Simulation summary

With r2SCAN meta-GGA, we obtain for Sc3Zn4Ga4 (Immm) a conventional cell volume of 372.2 Å³ and a number of formula units Z of 2. With SevenNet-l3i5+D3(BJ) (machine-learned potential), we obtain for LaAuO3 (P2_1/m) a conventional cell volume (Z = 2) of 158.3 Å³.